DFT results

Calculations on double perovskite Ba<sub>2</sub>NaO<sub>6</sub>Os(100) surface (terminated by a half layer of O over NaOsO<sub>4</sub>) with DFT-r2SCAN yield a work function of 5.55 eV. With DFT-r2SCAN, we obtain for Bi6SeO12 (R-3) a highest phonon frequency of 669 cm-1, a mean phonon frequency of 276 cm-1, a Debye temperature of the mean phonon frequency of 530 K, a widest phonon gap of 14 cm-1, a zero point energy of 51.4 meV/atom and an isochoric specific heat at 298 K of 0.260 J/(g K).